First-principles data

tetragonal MoSi2(001)/rhombohedral NaInSe2(10-14) interface by r2SCAN+rVV10 with HSE06 band edges (remark: this method failed a lab check: a barrier's change between two metals on one substrate) -> electron barrier 0.03 eV, hole barrier 1.75 eV
orthorhombic FePd8Zn2 in #71 by r2SCAN + spin-orbit coupling -> magnetic anisotropy constant 0.53 MJ/m³, magnetic anisotropy energy 0.54 meV per magnetic atom, magnetic anisotropy field 4.1 T, magnetic hardness parameter 2.49, bound on the energy product 22 kJ/m³, spin magnetisation 0.33 T
HZO in #7, V(O)–V(Hf) center, an ordered alloy by HSE06 hybrid DFT (remark: v_Hf can rearrange into a lower defect) -> binding energy (positive if they attract) (Fermi level at mid-gap) 2.99 eV
trigonal copper germanium sulfide in #157 by r2SCAN meta-GGA -> states at the Fermi level 0.31 per eV per atom
Ti8S3 in C2/m by r2SCAN meta-GGA -> states at the Fermi level per eV per atom of its element (Ti 3d) 0.93, states at the Fermi level per eV per atom of its element (S 3p) 0.041
orthorhombic NiRh2F11 in #45 by r2SCAN+U+rVV10 -> other spins edge below the valence band top 0.41 eV, other spins edge above the conduction band bottom 1.90 eV
monoclinic CsNiNbO2F4 in #5 by r2SCAN+U -> quadrupole coupling size (Nb) 106 MHz, highest NQR line (Nb) 17.0 MHz
orthorhombic lanthanum cobaltite in #62, double counting: following, kelvin: 600 by PBEsol+DMFT at 600 K -> magnetic ions' share of the states at the poorer edge of the gap by DMFT, taken as 0 if there is no gap or a wide band sets it 71 %
gamma-tin nitride by optB86b-vdW -> bulk modulus 167 GPa; vs experiment: bulk modulus 149 GPa (γ, spinel, equation of state)
monoclinic Y8CoCu2 in #12 by r2SCAN meta-GGA -> elastic constant (C44) 31.8 GPa, elastic constant (C55) 14.2 GPa, elastic constant (C66) 33.9 GPa, elastic constant (C15) 0.0 GPa, elastic constant (C25) -0.5 GPa, elastic constant (C35) -5.7 GPa
orthorhombic MnTi2SbO8 in #65 by r2SCAN+U -> elastic constant (C11) 447 GPa, elastic constant (C12) 8.4 GPa, elastic constant (C13) 150 GPa, elastic constant (C22) 392 GPa, elastic constant (C23) 124 GPa, elastic constant (C33) 471 GPa
orthorhombic Mg2CdZnSe4 in #38 by HLE16 -> calculated smallest direct gap 2.796 eV
trigonal PaNbVO6 in #163 by r2SCAN+U -> distance to the next valence band of its spin 0.09 eV
CrPSeS3 in C2/m, at 600 K by r2SCAN+rVV10 -> lattice thermal conductivity 4.2 W/(m K), isotopically pure lattice thermal conductivity 4.2 W/(m K), lattice thermal conductivity in 100 nm grains 2.8 W/(m K), lattice thermal diffusivity 2.2 mm²/s, isochoric heat capacity 1.90 MJ/(m³ K), heat capacity weighted anharmonic linewidth percent of frequency 1.5
triclinic C14H15N3 in #2 by r2SCAN+rVV10 -> energy above hull 217 meV/atom, cohesive energy 4.90 eV/atom, density 1.30 g/cm³
sulvanite-type Cu3TaS4 in #215, Tb on the Cu site by HSE06 hybrid DFT (remark: 4f levels left out) -> transition level above valence band (+2/+1) 1.09 eV, transition level below conduction band (+2/+1) 1.83 eV, transition level above valence band (+1/0) 2.08 eV, transition level below conduction band (+1/0) 0.84 eV, transition level above valence band (0/-1) 2.65 eV, transition level below conduction band (0/-1) 0.27 eV
rhombohedral Sb2TeSe2 in #160, CB electrons by r2SCAN + spin-orbit coupling (remark: The undoped crystal's own electrons and holes change the coefficient by 10 μV/K or more up to 10¹⁹ per cm³ at 600 K and up to 10¹⁹ at 900 K, and the second set's often at heavier doping and lower temperature too. Those values, of which some even have their sign reversed, hang on the gap, and on giving electrons and holes the same relaxation time. r2SCAN usually makes a gap too narrow. HSE06 gives these bands a gap of 0.32 eV) -> Seebeck coefficient at 600 K (doping 1e+18 per cm³) -31 μV/K, Seebeck coefficient at 600 K (doping 1e+19 per cm³) -202 μV/K, Seebeck coefficient at 600 K (doping 1e+20 per cm³) -111 μV/K
monoclinic PdAu2Sn2Sb2 in #12 by r2SCAN meta-GGA -> resistivity times mean free path along worst axis 19.0 ×10⁻¹⁶ Ω m²
orthorhombic Ti2MoCoIr2Si3 in #38 by r2SCAN-L -> density of states within about 0.2 eV of the Fermi level 0.712 states/eV per atom
Ba2Ca2Cu3HgO8 in P4/mmm by r2SCAN+U -> mean Bader basin volume (Ba) 24.0 Å³, mean Bader basin volume (Ca) 11.1 Å³, mean Bader basin volume (Cu) 10.7 Å³, mean Bader basin volume (Hg) 31.7 Å³, mean Bader basin volume (O) 13.1 Å³
triclinic RbMn(SeO4)2 in #2 by r2SCAN meta-GGA -> hole mass (at 2° from [1−10]) 2.0 m_e, hole mass (at 5° from [110]) 49 m_e
monoclinic YScW2N6 in #15, CB electrons by HSE06 + spin-orbit coupling -> highest power factor over relaxation time (300 K) 8.3 ×10¹⁰ W/(m K² s), highest power factor over relaxation time (600 K) 17 ×10¹⁰ W/(m K² s), highest power factor over relaxation time (900 K) 23 ×10¹⁰ W/(m K² s)
monoclinic NiAsTe in #14 by r2SCAN meta-GGA -> mean Bader charge (Ni) 0.11 e, mean Bader charge (As) -0.07 e, mean Bader charge (Te) -0.03 e
trigonal InRh2Te3 in #164 by r2SCAN meta-GGA -> field gradient Vzz (In) -2.73 ×10²¹ V/m², field gradient's asymmetry (In) 0.00, quadrupole coupling size (In) 50.9 MHz, highest NQR line (In) 8.49 MHz, field gradient Vzz (Te) 7.43 ×10²¹ V/m², field gradient's asymmetry (Te) 0.72
monoclinic LaMnF7 in #14 by r2SCAN+U -> elastic constant (C44) 49.4 GPa, elastic constant (C55) 36.9 GPa, elastic constant (C66) 31.1 GPa, elastic constant (C15) 17.5 GPa, elastic constant (C25) -12.4 GPa, elastic constant (C35) 7.5 GPa
hexagonal ErPdPb in #189 by r2SCAN meta-GGA (remark: metallic, and in good metals electrons carry most of the heat) -> bulk over shear modulus 2.30, longitudinal sound speed 3.54 km/s, transverse sound speed 1.86 km/s, mean sound speed 2.08 km/s, Debye temperature 220 K, minimum lattice thermal conductivity 0.51 W/(m K)
monoclinic NaInSi2O6 in #15, (110)-oriented surface by r2SCAN+rVV10 -> surface energy 1.16 J/m2
rhombohedral Ba4PtO6 in #167, In(Pt), 1 in 4 by HSE06 hybrid DFT -> calculated widest gap near the Fermi level 2.981 eV, calculated gap between filled and empty levels 0.166 eV, largest spin moment on one atom 0.265 μB
NiPt(CN)6 in Fm-3m by r2SCAN meta-GGA -> bulk over shear modulus 3.41, longitudinal sound speed 6.00 km/s, transverse sound speed 2.76 km/s, mean sound speed 3.11 km/s, Debye temperature 340 K, minimum lattice thermal conductivity 0.87 W/(m K)
cubic MnPuF6 in #225 by r2SCAN+U -> energy of formation -3.50 eV/atom
orthorhombic ScNiSi in #62 by r2SCAN meta-GGA -> permittivity at 633 nm (ε1) 3.2, permittivity at 633 nm (ε2) 19
monoclinic Ba2ZnSi2O7 in #15, Li(Zn) by r2SCAN with HSE06 band edges (remark: further charges may be stable) -> transition level above valence band (0/-1) 1.53 eV, transition level below conduction band (0/-1) 4.39 eV